DFT results

* Ba₂YAg₅S₆ [C2/m], (010) plane strained biaxially by +1%: DFT-r2SCAN (remark: without LO-TO splitting) highest zone-center phonon 317 cm⁻¹
* La₄Bi₂O₉ [P1]: DFT-r2SCAN formation energy -2.8 eV per atom
* Zn(AsF₆)F [Imma]: DFT-r2SCAN elastic constant (C11) 88.6 GPa, elastic constant (C12) 20.0 GPa, elastic constant (C13) 9.9 GPa, elastic constant (C22) 63.8 GPa, elastic constant (C23) 14.3 GPa, elastic constant (C33) 9.5 GPa
* CaNiSi₂ [Cmcm]: DFT-r2SCAN resistivity at 300 K (a) 18 μΩ cm, resistivity at 300 K (b) 32 μΩ cm, resistivity at 300 K (c) 14 μΩ cm
* Y2NiRh2Si3 [Amm2]: DFT-r2SCAN reflectance (450 nm) 42 %, reflectance (550 nm) 50 %, reflectance (633 nm) 53 %, reflectance (650 nm) 54 %
* Na₃Cd₂AsO₆ [C2/m], Mo_As defect: r2SCAN with HSE06 band edges (remark: further charges may be stable) unpaired electrons (charge +1) 0.00, unpaired electrons (charge 0) 1
* MgZn2Te3 [Imm2]: r2SCAN+rVV10 lattice thermal conductivity along a at 300 K by the Boltzmann equation in r2SCAN 14.48 W/(m K), lattice thermal conductivity along b at 300 K by the Boltzmann equation in r2SCAN 12.80 W/(m K), lattice thermal conductivity along c at 300 K by the Boltzmann equation in r2SCAN 12.91 W/(m K), free path beyond which half of the heat is carried at 300 K by the Boltzmann equation in r2SCAN 389.1 nm, mean lattice thermal conductivity with one isotope of each element at 300 K by the Boltzmann equation in r2SCAN 13.83 W/(m K), share of the heat-carrying phonons' scattering that is by four-phonon collisions at 300 K by the Boltzmann equation in r2SCAN 20.4 %
* In2GaAlAs4 [R3m], Si substituting for Al, 1 in 4: DFT-r2SCAN lattice constant a 4.176 Å, lattice constant c 40.86 Å, mean distance from the doped site to its 4 nearest neighbours 2.470 Å, change in volume per atom 0.417 %
* Mg₁₄ZnIn [P4/mmm]: DFT-r2SCAN resistivity rise at 300 K 0.36 % per K, resistivity at 77 K 1.0 μΩ cm, resistivity of 8nm wire along best of three axes at 300 K 19 μΩ cm, current weighted mean free path at 300 K 17 nm, Drude lifetime at 300 K 15 fs, electronic thermal conductivity by Wiedemann Franz at 300 K 120 W/(m K)
* Fe₄Rh₂Pd₅ [C2/m]: DFT-HSE06 calculated band gap 0.0 eV
* GaAl₃As₄ [P3m1], V_Al (q = 0) defect (site 5 of 6), 64-atom host supercell, chemical potentials taken from the elemental phases: DFT-r2SCAN formation energy 4.3 eV
* Cu3SbS4 [P-43m], +2.4% uniaxial strain along [111], other dimensions held: PET-OMat-S (machine-learned potential) lowest optical phonon at the zone centre (negative if imaginary) 70.73 cm⁻¹